Within r2SCAN+rVV10, trigonal lead bismuth telluride (Pb2Bi2Te5) in P-3m1 is found to have an isochoric heat capacity CV at T = 50 K of 146.7 J/(mol K), an isochoric heat capacity CV at T = 100 K of 198.9 J/(mol K), an isochoric heat capacity CV at T = 200 K of 217.8 J/(mol K), an isochoric heat capacity CV at T = 298 K of 221.4 J/(mol K), an isochoric heat capacity CV at T = 600 K of 224.1 J/(mol K) and an isochoric heat capacity CV at T = 1000 K of 224.1 J/(mol K). BaAgAuSiTe4 in C2 was studied in r2SCAN+rVV10, where its isochoric heat capacity CV at T = 50 K equals 112.0 J/(mol K), its isochoric heat capacity CV at T = 100 K equals 156.0 J/(mol K), its isochoric heat capacity CV at T = 200 K equals 183.2 J/(mol K), its isochoric heat capacity CV at T = 298 K equals 191.2 J/(mol K), its isochoric heat capacity CV at T = 600 K equals 197.6 J/(mol K) and its isochoric heat capacity CV at T = 1000 K equals 198.4 J/(mol K). Within r2SCAN, orthorhombic ytterbium nickel silicide (YbNiSi2) in Cmcm is found to have an isochoric heat capacity CV at T = 50 K of 21.6 J/(mol K), an isochoric heat capacity CV at T = 100 K of 50.0 J/(mol K), an isochoric heat capacity CV at T = 200 K of 79.2 J/(mol K), an isochoric heat capacity CV at T = 298 K of 89.2 J/(mol K), an isochoric heat capacity CV at T = 600 K of 96.8 J/(mol K) and an isochoric heat capacity CV at T = 1000 K of 98.8 J/(mol K). pyrite-type PtN2 was studied in r2SCAN, where its isochoric heat capacity CV at T = 50 K equals 3.9 J/(mol K), its isochoric heat capacity CV at T = 100 K equals 14.1 J/(mol K), its isochoric heat capacity CV at T = 200 K equals 30.3 J/(mol K), its isochoric heat capacity CV at T = 298 K equals 43.8 J/(mol K), its isochoric heat capacity CV at T = 600 K equals 63.6 J/(mol K) and its isochoric heat capacity CV at T = 1000 K equals 70.5 J/(mol K).